Calculated properties

Mg2HfPb in P4/mmm / LDA / density of states N(E) averaged over approximately EF ± 0.4 eV 0.510 states/eV per atom
KMgRhCl6 in P312 / r²SCAN+rVV10 / me* (DOS) 9.1 m_e / effective density of states in the conduction band at 300 K 6.9e+20 cm^-3 / energy separation between the two lowest conduction bands 0.05 eV / effective hole mass 9.8 m_e / valence band DOS mass 12 m_e / valence-band effective DOS at 300 K 1e+21 cm^-3